DFT results

1. Y2Ir3Si5 (Ibam), (010) surface, ending in Si over Ir: DFT-r2SCAN workfunction 4.00 eV
2. HgTl5Te2 (I4/mcm), (001) surface: DFT-r2SCAN workfunction 3.24 eV
3. ReBe2, (10-10)-oriented film, about 11 Å thick, with Hf for the outermost Be: MS-PBEl workfunction 3.61 eV
4. tetragonal Ga4Ti2Sc (I4/mmm, tetragonal), (110) facet, top layer ScGa2, then Ga: DFT-r2SCAN workfunction 4.25 eV
5. Sn4Te5 (P-3m1), (01-11) surface, ending in half a plane of Te over Te and Sn: r2SCAN+rVV10 workfunction 4.61 eV
6. Fe6CoRh2 (I4/mmm), (103) surface: DFT-r2SCAN workfunction 4.08 eV
7. CuMnTe4 (P2/m), (10-1) surface, ending in Te over Mn: r2SCAN+rVV10 workfunction 5.39 eV
8. HfTa2MoC4 (C2/m), (010) surface, 6.3 Å film: DFT-PBEsol workfunction 4.11 eV
9. tetragonal AlZnIr2Ni2Ti2 (P-4m2, tetragonal), (100) facet, top layer TiNiIrAl, then TiNiIrZn: DFT-r2SCAN workfunction 4.50 eV
10. rhombohedral Os2Ba6ON6 (R-3, rhombohedral), (01-12) facet, top layer a half-occupied layer of Ba, then 2 N: DFT-r2SCAN workfunction 2.01 eV
11. epsilon1-Cu3Ge (Pmmn), (010) surface, ending in CuGe over 2 Cu: DFT-r2SCAN workfunction 4.53 eV [experiment: Cu3Ge (ε1 (orthorhombic), Pmmn): work function = 4.47 eV (film, epitaxial on c-plane sapphire, twinned, average over surface, KPFM)]
12. tetragonal Au4Cr (I4/m, tetragonal), (110) facet: DFT-r2SCAN workfunction 4.89 eV
13. delta′-dititanium nitride, (100) facet: DFT-r2SCAN workfunction 3.26 eV
14. tetragonal Au2Pd2V (I4/mmm, tetragonal), (110) facet, 7.8 Å film: MS-B86bl workfunction 4.77 eV
15. monoclinic CoLaC (P21/c, monoclinic), (010) facet, 9.4 Å film: HSE12s+SOC workfunction 2.56 eV
16. tetragonal In2Pd4La (I4/mmm, tetragonal), (101) facet, 8.7 Å film: optB88-vdW workfunction 4.61 eV
17. L12 AuCu3 (Pm-3m), (311) surface, 4.5 Å film: r2SCAN+SOC workfunction 4.75 eV
18. cubic Al20Cr2Ca (Fd-3m, cubic), (110) facet, top layer 5 Al, then 2 Al: DFT-r2SCAN workfunction 4.24 eV
19. hexagonal Bi2PdZr6 (P-62m, hexagonal), (11-20) facet, top layer Zr, then 2 Zr: DFT-r2SCAN workfunction 3.77 eV
20. hexagonal ruthenium metal (P63/mmc, hexagonal), (10-11) facet, top layer a half-occupied layer of Ru, then Ru and Ru: DFT-r2SCAN workfunction 4.78 eV [experiment: Ru (hcp, P63/mmc): work function = 4.71 eV (298 K)]
21. SrRuGe3 (I4mm), (100) surface, 13.3 Å film: HISS workfunction 3.85 eV
22. Remeika phase Sn13Ru4La3, (111) facet, top layer 3 Sn, then La3Ru4: DFT-r2SCAN workfunction 3.73 eV
23. monoclinic Pd2Na2Sb (C2/c, monoclinic), (100) facet: DFT-r2SCAN workfunction 3.34 eV
24. monoclinic Zn3NiPt (C2/c, monoclinic), (001) facet, 8.6 Å film: r2SCAN+rVV10 workfunction 4.90 eV
25. Nb3In (Pm-3n), (110) surface, ending in half a plane of Nb over In: DFT-r2SCAN workfunction 3.95 eV
26. hexagonal Ti2Si (P-62m, hexagonal), (10-10) facet, 5.9 Å film: DFT-HSE06 workfunction 3.98 eV
27. hexagonal Pb3Mg3Sc2 (P63/mcm, hexagonal), (11-22) facet: DFT-r2SCAN workfunction 4.06 eV
28. hexagonal Ni5Sc (P6/mmm, hexagonal), (10-11) facet, top layer ScNi2, then Ni: DFT-r2SCAN workfunction 4.17 eV
29. rhombohedral Cu2BaSi (R-3m, rhombohedral), (10-11) facet, top layer a half-occupied layer of Si, then Cu: DFT-r2SCAN workfunction 3.48 eV
30. tetragonal BiScSr (I4/mmm, tetragonal), (001) facet: r2SCAN+rVV10 workfunction 2.18 eV
31. Ca6Cu2Sn7 (C2/m), (100) surface, ending in Ca over Sn: DFT-r2SCAN workfunction 3.52 eV
32. tetragonal BiSn4Te5 (I4/m, tetragonal), (110) facet, 14.1 Å film: BEEF-vdW workfunction 3.94 eV